Simulation summary

crystal  space group  functional  result
ZrPdAg  P6_3/mmc  DFT (r2SCAN)  ε″ (interband, 3 eV) 12; ε″ (interband, 5 eV) 11
NbNi4Ga  C2/m  DFT (r2SCAN)  ε″ (interband, 0.5 eV) 78; ε″ (interband, 0.75 eV) 49; ε″ (interband, 1 eV) 35; ε″ (interband, 1.25 eV) 26; ε″ (interband, 1.5 eV) 21; ε″ (interband, 2 eV) 26
V5Ru2Rh  I4/mmm  DFT (r2SCAN)  ε″ (interband, 3 eV) 28; ε″ (interband, 5 eV) 12
Mo2N3  Cm  DFT (r2SCAN)  ε″ (interband, 0.5 eV) 6.5; ε″ (interband, 0.75 eV) 6.4; ε″ (interband, 1 eV) 7.0; ε″ (interband, 1.25 eV) 10; ε″ (interband, 1.5 eV) 12; ε″ (interband, 2 eV) 15
FePdAu  Cmcm  DFT (r2SCAN)  ε″ (interband, 0.5 eV) 57; ε″ (interband, 0.75 eV) 31; ε″ (interband, 1 eV) 23; ε″ (interband, 1.25 eV) 24; ε″ (interband, 1.5 eV) 21; ε″ (interband, 2 eV) 17
Pt4Sn  I4/m  DFT (r2SCAN)  ε″ (interband, 0.5 eV) 90; ε″ (interband, 0.75 eV) 49; ε″ (interband, 1 eV) 37; ε″ (interband, 1.25 eV) 29; ε″ (interband, 1.5 eV) 26; ε″ (interband, 2 eV) 21
AgIn2Ga  P4/mmm  DFT (r2SCAN)  ε″ (interband, 0.5 eV) 90; ε″ (interband, 0.75 eV) 79; ε″ (interband, 1 eV) 89; ε″ (interband, 1.25 eV) 50; ε″ (interband, 1.5 eV) 40; ε″ (interband, 2 eV) 20
La2Rh3IrSn4  P-4m2  DFT (r2SCAN)  ε″ (interband, 0.5 eV) 61; ε″ (interband, 0.75 eV) 50; ε″ (interband, 1 eV) 33; ε″ (interband, 1.25 eV) 23; ε″ (interband, 1.5 eV) 16; ε″ (interband, 2 eV) 15
In2Al  I4/mcm  DFT (r2SCAN)  ε″ (interband, 0.5 eV) 202; ε″ (interband, 0.75 eV) 110; ε″ (interband, 1 eV) 80; ε″ (interband, 1.25 eV) 53; ε″ (interband, 1.5 eV) 36; ε″ (interband, 2 eV) 18
La3C2Br3  C222_1  r²SCAN+rVV10  ε″ (interband, 3 eV) 3.7; ε″ (interband, 5 eV) 2.9
Sc2ZrPdCu2Al3  Amm2  DFT (r2SCAN)  ε″ (interband, 3 eV) 11; ε″ (interband, 5 eV) 10
Ca2Pd2Cu  Fdd2  DFT (r2SCAN)  ε″ (interband, 3 eV) 8.3; ε″ (interband, 5 eV) 5.1
MnPd2Ag  P4/mmm  DFT (r2SCAN)  ε″ (interband, 3 eV) 12; ε″ (interband, 5 eV) 4.9
Zr2RuAg  P4/mmm  DFT (r2SCAN)  ε″ (interband, 0.5 eV) 54; ε″ (interband, 0.75 eV) 36; ε″ (interband, 1 eV) 36; ε″ (interband, 1.25 eV) 29; ε″ (interband, 1.5 eV) 23; ε″ (interband, 2 eV) 16
MgAu5  C2/m  DFT (r2SCAN)  ε″ (interband, 3 eV) 8.3; ε″ (interband, 5 eV) 4.5
Mg2ZrPt  Cmcm  DFT (r2SCAN)  ε″ (interband, 3 eV) 11; ε″ (interband, 5 eV) 7.6
Cu2Ag8In  C2/m  DFT (r2SCAN)  ε″ (interband, 0.5 eV) 80; ε″ (interband, 0.75 eV) 26; ε″ (interband, 1 eV) 10; ε″ (interband, 1.25 eV) 5.3; ε″ (interband, 1.5 eV) 3.2; ε″ (interband, 2 eV) 1.9
Ba3Zn2Ge4  C2/m  DFT (r2SCAN)  ε″ (interband, 0.5 eV) 8.9; ε″ (interband, 0.75 eV) 14; ε″ (interband, 1 eV) 19; ε″ (interband, 1.25 eV) 14; ε″ (interband, 1.5 eV) 11; ε″ (interband, 2 eV) 16
YGa4  Imma  DFT (r2SCAN)  ε″ (interband, 0.5 eV) 131; ε″ (interband, 0.75 eV) 69; ε″ (interband, 1 eV) 58; ε″ (interband, 1.25 eV) 59; ε″ (interband, 1.5 eV) 56; ε″ (interband, 2 eV) 38
Pd2ZnIn  Fm-3m  DFT (r2SCAN)  ε″ (interband, 3 eV) 5.8; ε″ (interband, 5 eV) 6.8
Ca2Pt4GeSb3  P-4m2  DFT (r2SCAN)  ε″ (interband, 0.5 eV) 51; ε″ (interband, 0.75 eV) 36; ε″ (interband, 1 eV) 25; ε″ (interband, 1.25 eV) 22; ε″ (interband, 1.5 eV) 18; ε″ (interband, 2 eV) 11
ordered HgSe0.5S0.5  I-42d  r²SCAN+rVV10  ε″ (interband, 3 eV) 7.0; ε″ (interband, 5 eV) 5.1
Mg6Ag2In  Immm  DFT (r2SCAN)  ε″ (interband, 0.5 eV) 151; ε″ (interband, 0.75 eV) 106; ε″ (interband, 1 eV) 74; ε″ (interband, 1.25 eV) 49; ε″ (interband, 1.5 eV) 32; ε″ (interband, 2 eV) 15
Zr2Ir4Zn3  C2/m  DFT (r2SCAN)  ε″ (interband, 3 eV) 18; ε″ (interband, 5 eV) 12
Er2ReB6  Pbam  DFT (r2SCAN)  ε″ (interband, 0.5 eV) 21; ε″ (interband, 0.75 eV) 22; ε″ (interband, 1 eV) 20; ε″ (interband, 1.25 eV) 16; ε″ (interband, 1.5 eV) 12; ε″ (interband, 2 eV) 12
Sr3Pt4In2  C2/m  DFT (r2SCAN)  ε″ (interband, 0.5 eV) 80; ε″ (interband, 0.75 eV) 47; ε″ (interband, 1 eV) 30; ε″ (interband, 1.25 eV) 16; ε″ (interband, 1.5 eV) 12; ε″ (interband, 2 eV) 8.8
YZr5Al3  P6_3/mcm  DFT (r2SCAN)  ε″ (interband, 0.5 eV) 40; ε″ (interband, 0.75 eV) 19; ε″ (interband, 1 eV) 21; ε″ (interband, 1.25 eV) 27; ε″ (interband, 1.5 eV) 24; ε″ (interband, 2 eV) 19
MoGe2  Pnma  DFT (r2SCAN)  ε″ (interband, 3 eV) 22; ε″ (interband, 5 eV) 23
HfTi8  I4/mmm  DFT (r2SCAN)  ε″ (interband, 3 eV) 18; ε″ (interband, 5 eV) 6.0
Y2Ru2In3  C2/m  DFT (r2SCAN)  ε″ (interband, 0.5 eV) 58; ε″ (interband, 0.75 eV) 43; ε″ (interband, 1 eV) 35; ε″ (interband, 1.25 eV) 27; ε″ (interband, 1.5 eV) 21; ε″ (interband, 2 eV) 15
LaPd5Sn2  Immm  DFT (r2SCAN)  ε″ (interband, 3 eV) 14; ε″ (interband, 5 eV) 7.9
VRh  Cmmm  DFT (r2SCAN)  ε″ (interband, 3 eV) 33; ε″ (interband, 5 eV) 11